DFT results

| Crystal | Symmetry | Functional | Result |
|---|---|---|---|
| Ag2GeS3 | P21/c | MACE-MPA-0 (machine-learned potential) | unit cell volume (24 atoms) 573.6 Å³; volume per atom 23.90 Å³ |
| orthorhombic RbLiTa₂O₆ | Pmm2, No. 25 | PBE | cell volume V 132.1 Å³; number of formula units Z 1 |
| rock-salt hafnium monocarbide | Fm3̄m, No. 225 | r2SCAN | unit-cell volume (8 atoms) 100.4 Å³ |
| tetragonal Pt₄HgCdB₂ | I4̄2m, No. 121 | PBEsol | volume of the unit cell 291.0 Å³; number of formula units Z 2 |
| orthorhombic MgAlGaO₄ | Imma, No. 74 | HSE06 | conventional cell volume 277.2 Å³; number of formula units Z 4 |
| ThCr2Si2-type LaCo₂Si₂ | I4/mmm, No. 139 | PBE | conventional cell volume (10 atoms) 161.4 Å³ |
| tetragonal SrIrCoB₂ | I4̄m2, No. 119 | PBEsol | unit cell volume 147.0 Å³; number of formula units Z 2 |
| cubic Ca₂ZrTiO₆ | Fm3̄m, No. 225 | PBE | unit cell volume 515.9 Å³; number of formula units Z 4; volume per atom 12.90 Å³ |
| orthorhombic Cs₂SnP₂ | Ibam, No. 72 | r2SCAN+rVV10 | unit-cell volume (Z = 4) 733.0 Å³ |
| triclinic Ca₂CrN₃ | P1̄, No. 2 | r2SCAN+rVV10 | volume of the unit cell (12 atoms) 161.0 Å³ |
| tetragonal V₅CoSi₂ | P4̄m2, No. 115 | MACE-MPA-0 (machine-learned potential) | unit-cell volume (8 atoms) 98.48 Å³ |
| cubic LiCaF₃ | Pm3̄m, No. 221 | PET-MAD-S 1.6 (machine-learned potential) | unit-cell volume (5 atoms) 50.50 Å³ |
| tetragonal Nb₆Ga₂C | P4/mmm, No. 123 | MACE-MPA-0 (machine-learned potential) | cell volume V (Z = 1) 144.6 Å³ |
| rhombohedral TiTaCN | R3m, No. 160 | SevenNet-l3i5 (machine-learned potential) | volume of the conventional unit cell (hexagonal axes) 126.5 Å³; number of atoms in the cell 12 |
| hexagonal K₄Pt₃S₅ | P6₃/mcm, No. 193 | r2SCAN | unit cell volume (48 atoms) 1194 Å³ |
| Na3Sr2SbO6 | C2/m | r2SCAN | cell volume (Z = 2) 347.8 Å³ |
| zinc-blende gallium antimonide | - | HSEsol | volume of the unit cell (Z = 4) 224.5 Å³ |
| calcite-type vanadium borate | R3̄c, No. 167 | PBE0 | volume of the conventional unit cell (hexagonal axes) 268.2 Å³; number of atoms in the cell 30 |
| orthorhombic Cs₂Pd₃Se₄ | Fmmm, No. 69 | r2SCAN+rVV10 | unit cell volume (36 atoms) 1016 Å³ |
| TiFe3Al2 | P4/mmm | r2SCAN | volume of the conventional unit cell 73.92 Å³; number of atoms in the cell 6 |
| rhombohedral CuCrF₆ | R3̄, No. 148 | r2SCANh | cell volume (hexagonal axes, Z = 3) 263.5 Å³ |
| rhombohedral BaRuF₆ | R3̄m, No. 166 | PBEsol | volume of the conventional unit cell (hexagonal axes) 345.4 Å³; number of atoms in the cell 24; volume per atom 14.39 Å³ |
| tetragonal CaAg₅Ga | I4̄m2, No. 119 | HSE12s | conventional cell volume 277.1 Å³; number of formula units Z 2 |
| trigonal TaCrMoC₃ | P3m1, No. 156 | r2SCAN | volume of the conventional unit cell 61.28 Å³; number of atoms in the cell 6; volume per atom 10.21 Å³ |